Task: estimate the vdW-DF3-opt1 result for Pt4Au in C2/m.
Answer: volume 15.6 A^3/atom

Q: What does r²SCAN+rVV10 give for MgHgTe2 in I-42d?
A: The volume is 34.0 A^3/atom.

Task: estimate the MACE-MPA-0 (machine-learned potential) result for ordered Cd₀.₂Mg₀.₈O in I4/mmm.
Answer: volume 10.7 A^3/atom

Task: estimate the r²SCAN+rVV10 result for O₁₂ReSc₆ in R3̄.
Answer: volume 11.2 A^3/atom